filled beta-Mn-type Mo3NNi2 / r2SCAN / interband imaginary permittivity ε″ at 0.5 eV: 97 / interband imaginary permittivity ε″ at 0.75 eV: 73 / interband imaginary permittivity ε″ at 1 eV: 57 / interband imaginary permittivity ε″ at 1.25 eV: 51 / interband imaginary permittivity ε″ at 1.5 eV: 46 / interband imaginary permittivity ε″ at 2 eV: 39
cubic B6Fe20Ti3 in Fm-3m / r2SCAN / μ0M: 1.64 T / spin polarisation at the Fermi level: -41 %
Pm-3m MgAu(110) on P-4m2 AlInP2(112) [zincblende (110)] / r2SCAN+rVV10 / shortest interatomic distance across the interface: 2.50 angstrom / dipole potential step across the interface: -0.46 eV
monoclinic rubidium chlorochromate (RbCrO3Cl) in P21/c, (100) surface plane, Cl-terminated, with CrO beneath, from the bulk band edges / r2SCAN / conduction band minimum below the vacuum level: 4.78 eV
orthorhombic Ag2CaS4Si in I222 / r2SCAN / onset of the high-absorption region (α ≥ 10/μm): 2.903 eV / R at 589 nm: 21.54 % / RI at 589 nm: 2.732 / extinction coefficient k at 589 nm: 0.027 / RI at 193 nm: 2.247 / extinction coefficient k at 193 nm: 1.623
orthorhombic Al6Ba2O11 in Pnnm, migration of the barium vacancy, ion charge: 2, path: the easiest / HSE06 on a learned potential's paths / migration barrier: 2.20 eV
Ta8Nb3W2 in P-1, (021) surface / r2SCAN / surface energy γ: 2.62 J m-2
cubic AgCuScSn in F-43m / PBEsol / C44: 53.56 GPa / Poisson's ratio (Voigt–Reuss–Hill average): 0.383